Calculated properties

At the r²SCAN level, monoclinic OsCaTl2O6 (C2/m, monoclinic) shows a mean Bader basin volume (Tl) of 23.5 Å³, a mean Bader basin volume (Ca) of 11.3 Å³, a mean Bader basin volume (Os) of 8.8 Å³ and a mean Bader basin volume (O) of 13.0 Å³. According to r2SCAN+rVV10, hexagonal Y2TlCsS4 (P-6m2, hexagonal) (temperature: 300 K) has a lattice thermal conductivity within one 100 nm grain (a) of 2.7 W/(m K), a lattice thermal conductivity within one 100 nm grain (b) of 2.7 W/(m K) and a lattice thermal conductivity within one 100 nm grain (c) of 0.62 W/(m K). According to r2SCAN+U shifted to the HSE06 gap, infinite-layer FeSrO2 has a calculated onset above band gap of 0.29 eV, an onset of direct absorption at 10 per μm of 3.54 eV, a direct absorption at 589 nm of 0.00 per μm and an efficiency of an ideal solar cell 0.5 μm thick by direct absorption of 15.9 %. At the r2SCAN+rVV10 level, amorphous La54Y24Al22 oxynitride with 39% N (remark: a learned potential made the glass) shows a density of 5.48 g/cm³. According to MACE-MPA-0 (machine-learned potential), tetragonal Mg2SnCd2Se5 (I4mm, tetragonal) has a shear modulus (Hill average) of 25.99 GPa, a Young's modulus (Hill average) of 67.41 GPa, an elastic constant C11 of 94.63 GPa, an elastic constant C12 of 42.77 GPa, an elastic constant C13 of 33.27 GPa and an elastic constant C33 of 91.11 GPa. According to r2SCAN+SOC, a rhombohedral NbAlC2(11-20) slab (R-3m, rhombohedral) (slab thickness = 9.3 Å) has a density of states within about 0.2 eV of the Fermi level of 0.218 states/eV per atom. At the r2SCAN+rVV10 level, triclinic C10H5Cl2NO2 (P-1, triclinic) shows an energy of formation of -0.2 eV/atom. According to r2SCAN+U, triclinic Ni9ZnO10 (P-1, triclinic) (temperature: 300 K) has a frequency below which heat is carried in 100 nm grains (50%) of 121 cm-1 and a frequency below which heat is carried in 100 nm grains (90%) of 283 cm-1. According to HISS, SbSO (I4/mmm) (+1% uniaxial strain along [110]) has a lowest optical phonon at the zone centre (negative if imaginary) of -150.8 cm⁻¹. At the HSE06 level, rhombohedral CrLi2NaF6 (R3, rhombohedral) shows a calculated band gap of 6.0 eV. At the HSE06 with spin–orbit coupling level, electrons in CaAs (P-62m) shows a highest power factor over relaxation time (300 K) of 17 ×10¹⁰ W/(m K² s), a highest power factor over relaxation time (600 K) of 54 ×10¹⁰ W/(m K² s) and a highest power factor over relaxation time (900 K) of 100 ×10¹⁰ W/(m K² s). According to r²SCAN, interstitial B diffusion in 4H-silicon carbide (triply positive) (remark: this method missed its lab check) has a migration barrier (within the (0 0 1) plane) of 1.39 eV. At the r²SCAN level, orthorhombic Pt5SrAs2 (Immm, orthorhombic) shows a resistivity times mean free path along worst axis of 20.1 ×10⁻¹⁶ Ω m². According to r²SCAN, orthorhombic Zr3CTe (Cmcm, orthorhombic) has a reflectance (450 nm) of 41 %, a reflectance (550 nm) of 47 %, a reflectance (633 nm) of 53 % and a reflectance (650 nm) of 53 %. At the r2SCAN+rVV10 level, rhombohedral InSiSe (R-3m, rhombohedral) shows an energy of formation of -0.4 eV/atom. According to r²SCAN, orthorhombic Co2MoTa3 (Fmm2, orthorhombic) has an electrons per atom (filled shells, Ta 5d) of 4.0, a band centre from the Fermi level (filled shells, Ta 5d) of -2.40 eV, an electrons per atom (filled shells, Mo 4d) of 5.3, a band centre from the Fermi level (filled shells, Mo 4d) of -2.33 eV, an electrons per atom (filled shells, Co 3d) of 7.8 and a band centre from the Fermi level (filled shells, Co 3d) of -2.28 eV.